First-principles data

formula & space group & theory & L* (CIELAB colour) & a* value & b* & CIE 1976 a,b chroma \\
\hline
Sr3Ga5 intermetallic & Cmcm & r2SCAN & 79 & 0.00 & -6 & 6 \\